DFT results

Crystal, Space group, Method, Remark, Result
strontium aluminum iron oxide (Sr6AlFeO2), #225, BEEF-vdW, doubtful, cell volume (40 atoms) 1121 Å³
Cd4SeS2Te, Pm, LDA, -, unit-cell volume 212.8 Å³; number of atoms in the cell 8
Mg2RuO4, Imma, r²SCAN, -, cell volume 306.6 Å³; number of formula units Z 4
Ge2Te3, #5, r²SCAN, -, unit cell volume 719.4 Å³; number of formula units Z 4
ScSF, #129, Hartree-Fock+SOC, -, cell volume V (Z = 2) 88.34 Å³
uranium vanadium carbide (UVC2), #62, r²SCAN, -, cell volume 190.2 Å³; number of formula units Z 4; volume per atom 11.89 Å³
neodymium bismuth oxide (Nd3BiO6), #148, r²SCAN, -, "volume of the unit cell (hexagonal axes, 60 atoms) 1036 Å³"
ZrTiTe4, P2/m, rev-vdW-DF2, -, unit cell volume 168.8 Å³; number of formula units Z 1
Na2Cu2Si4O11, #2, r²SCAN, -, unit cell volume 262.6 Å³; number of formula units Z 1
TiSiP2O, #9, PBEsol, -, cell volume 363.2 Å³; number of atoms in the cell 20
magnesium cadmium sulfide (Mg3CdS4), #215, PBEsol, -, unit-cell volume 184.5 Å³; number of formula units Z 1
Fr2Na3I2Cl3, Cm, r²SCAN, -, unit cell volume 739.8 Å³; number of formula units Z 2
francium potassium sodium arsenide (FrKNaAs), #164, HSE06, -, unit cell volume 333.6 Å³; number of formula units Z 2
barium zinc bismuth oxide (Ba7ZnBi2O2), #139, r²SCAN+rVV10, -, conventional cell volume 833.0 Å³; number of formula units Z 2; volume per atom 34.71 Å³
Cu2In2S3Se, #5, PBEsol, -, unit-cell volume 345.4 Å³; number of atoms in the cell 16
strontium calcium molybdenum nitride (SrCa2MoN4), #31, r²SCAN, -, unit cell volume 279.9 Å³; number of formula units Z 2
FeCl2 (ferrous chloride), #166, LDA, -, conventional cell volume (hexagonal axes) 164.0 Å³; number of atoms in the cell 9
yttrium osmium nickel silicide (Y2OsNiSi4), #6, HSE06, -, volume of the conventional unit cell (8 atoms) 136.0 Å³
Cs2PoI6, #225, PBEsol, -, volume of the conventional unit cell (Z = 4) 1608 Å³
Pt4SSe4Te3, Pm, r²SCAN+D3(BJ), -, volume of the conventional unit cell 263.1 Å³; number of formula units Z 1
hafnium tungsten sulfide (HfWS4), #115, PBE, -, volume of the unit cell (Z = 1) 112.1 Å³
intermetallic PrNi4In, #216, r²SCAN, -, conventional cell volume 358.6 Å³; number of formula units Z 4
Ga3Al2N3As2, #8, SevenNet-l3i5 (machine-learned potential), -, unit cell volume (20 atoms) 303.0 Å³
Zn3In2Te2, R-3m, r²SCAN, -, "unit cell volume (hexagonal axes, 21 atoms) 472.6 Å³"
ICl (iodine monochloride), #14, LDA, -, unit cell volume 470.3 Å³; number of atoms in the cell 16; volume per atom 29.40 Å³
C14H16N8O4Pt, P-1, r²SCAN+rVV10, -, conventional cell volume 427.0 Å³; number of formula units Z 1; volume per atom 9.930 Å³
wurtzite InN, P63mc, SevenNet-l3i5+D3(BJ) (machine-learned potential), -, volume of the conventional unit cell (Z = 2) 63.15 Å³; volume per atom 15.79 Å³
antiperovskite tetracobalt nitride, -, PET-OMat-S (machine-learned potential), -, volume of the unit cell 51.44 Å³; number of formula units Z 1
intermetallic Ru4IrNiAl4, #99, SevenNet-0 (machine-learned potential), -, unit-cell volume (10 atoms) 134.0 Å³; volume per atom 13.40 Å³
PbZn3S2Se2, #25, HSE06, -, conventional cell volume (8 atoms) 198.7 Å³
scandium gallium germanide (ScGaGe), #63, r²SCAN, -, cell volume V (12 atoms) 218.2 Å³
intermetallic CdMnSn, #129, r²SCAN, not the ground state, unit cell volume 129.6 Å³; number of formula units Z 2